Computed values

With r2SCAN, we obtain for K2PdU3O12 (space group R-3m) a distance to the convex hull of 79 meV per atom, an atomisation energy per atom of 5.72 eV/atom, a calculated density of 5.69 g/cm3 and a formation energy E_f calculated with spin–orbit coupling (SOC) of -2.643 eV/atom.